First-principles data

## Fe1 Ge1 K2 Te4 (I-42m, tetragonal)
r2SCAN meta-GGA results
conventional cell volume: 525.8 Å³
number of atoms in the cell: 16
volume per atom: 32.86 Å³

## ordered AlP0.25As0.75 (Amm2, orthorhombic)
PET-OMAD-S (machine-learned potential) results
conventional cell volume: 356.0 Å³
number of atoms in the cell: 16

## O6 Ru1 Sn1 Sr2 (Fm-3m, cubic)
r2SCAN meta-GGA results
conventional cell volume: 514.4 Å³
number of formula units Z: 4

## Co2 Ni1 Si5 Ti1 (P3m1, trigonal)
DFT (PBEsol) results
conventional cell volume: 118.0 Å³
number of atoms in the cell: 9